r2SCAN+U predicts that Li6VCl8 (Fm-3m) has a ΔHf of -1.97 eV/atom. r2SCAN+rVV10 predicts that CsCl-type YbPd (110) on an orthorhombic perovskite YScO3 (001) substrate has a minimum atom–atom distance between film and substrate of 2.18 Å and an interface dipole of 0.15 eV. r2SCAN+rVV10 gives P63mc GaN(11-20) on Pnma CaMnO3(010) a work of separation of 3.31 J m-2, a minimum atom–atom distance between film and substrate of 1.92 Å and an interface dipole of -1.15 eV. DFT (r2SCAN) predicts that HfCu2Zn3 (P6/mmm) has a CIE L* of 79, a CIELAB a* of -1, a CIE b* of 11 and a CIE 1976 a,b chroma of 11. DFT (r2SCAN) gives Ca2YPt4Ga3 (P-4m2) a mean Ca Bader volume of 14.0 Å^3, a mean Y Bader volume of 14.9 Å^3, a mean Pt Bader volume of 27.3 Å^3 and a mean Ga Bader volume of 16.3 Å^3. r2SCAN+U+rVV10 predicts that MnMo2O8 (P-1) (at 600 kelvin) has a median heat-carrier MFP of 22 nm, a median vg (heat carriers) of 3.2 km s⁻¹ and a κ-weighted median phonon relaxation time of 6.1 ps. DFT (r2SCAN) predicts that Hf2AuAl3 (R-3m) has a modulus of rigidity (G) of 94.8 GPa, an elastic modulus (E) of 233 GPa, a Poisson coefficient of 0.23, a ρ of 10.2 g cm⁻³, a bulk modulus (K) of 141 GPa and a Ranganathan–Ostoja-Starzewski anisotropy index of 0.01. DFT (r2SCAN) gives PdPtW (Imm2) a W-5d N(EF) per eV per W atom of 0.85, a Pd-4d N(EF) per eV per Pd atom of 0.27 and a Pt-5d N(EF) per eV per Pt atom of 0.30. DFT (r2SCAN) gives C4SiTiW2 (P3m1) a frequency of the lowest Γ-point optical mode (negative values denote imaginary frequencies) of 67.82 cm^-1. hybrid DFT (HSE06) gives LaPtSi2 (R-3m) (remark: doubtful: it includes the strain energy of another functional's geometry) a ΔHf of -1.08 eV/atom. DFT (r2SCAN) predicts that GeMnZr(001) surface (Pnma) (terminated by a half-occupied layer of Mn, with Mn beneath) has a vacuum work function of 4.03 eV. r2SCAN+rVV10 gives Cl2FU (Cmcm) a volume of 24.4 Å³/atom.